We ran PBEsol on Ti3BPb (space group Pm-3m, #221) (lattice fixed to that of Sc3BPb) and found that its calculated electronic band gap is 0.00 eV. We ran r2SCAN+rVV10 on Na2La2SnSe5 (space group C2/m) and found that its ρ is 4.99 g/cm3, its energy above the lowest-energy combination of other phases is 19 meV/atom and its cohesive energy is 4.46 eV per atom. When BaCu4Se3 (space group Cmcm) is calculated with r2SCAN, the formation energy from the elements is -0.71 eV per atom. We ran PBEsol on KRh(CN)2 (space group Amm2) and found that its magnetic moment is 0.00 μ_B/atom. When NaZnN (space group P4/nmm) is calculated with r2SCAN, the calculated electronic band gap is 0.40 eV. In the lab, LaBi (Fm-3m) shows a resistivity of 76 μΩ cm (single crystal, 298 K). We ran PBEsol on LaBi (space group Fm-3m, #225) and found that its electron-phonon resistivity at 300 K is 39.2 uOhm cm. As measured, Cr2GeC (P63/mmc) has a density of 6.9 g/cm³ (211 MAX phase). We ran r2SCAN on Cr2GeC MAX phase and found that its ρ is 6.57 g/cm3, its energy above the lowest-energy combination of other phases is -28 meV/atom, its cohesive energy is 4.66 eV per atom and its density of states at the Fermi energy is 0.71 per eV per atom. When Si0.5Ge0.5 (alloy, amorphous) is measured, the optical gap is 1.45 eV (film, hydrogenated a-Si,Ge:H, about 50 at.% Ge, glow discharge, Tauc plot). We ran PBEsol on SiGe (space group Imm2, #44) and found that its calculated electronic band gap is 0.44 eV. We ran RPBE on NbTa2C3 (space group I4/mmm, #139) (lattice fixed to that of ZrTa2C3) and found that its calculated electronic band gap is 0.00 eV. We ran r2SCAN on Rh2CuGa (space group Fm-3m, #225) and found that its ρ is 10.77 g/cm3, its cohesive energy is 4.81 eV per atom and its density of states at the Fermi energy is 0.80 per eV per atom. When Ta2Pb15S3 (space group P-6m2) is calculated with r2SCAN+rVV10, the magnetic moment is 0.00 μ_B/atom. When MoOsIr (space group Ama2, #40) is calculated with r2SCAN, the ρ is 18.23 g/cm3, the energy above the lowest-energy combination of other phases is 72 meV/atom, the cohesive energy is 7.11 eV per atom and the density of states at the Fermi energy is 0.73 per eV per atom. We ran PBE+D3(BJ) on a nanosheet of TaWS4 (space group Pmma, #51) (4 monolayers) and found that its cleavage energy is 0.59 J/m2. We ran r2SCAN+rVV10 on LiAl(BF4)F3 (space group R3, #146) and found that its static dielectric constant κ is 5.4. When Bi2TeS2 (space group R3m, #160) is calculated with HSE06, the calculated electronic band gap is 1.33 eV. We ran r2SCAN on Ta5Zn18 (space group P4/mmm, #123) and found that its formation energy from the elements is -0.08 eV per atom.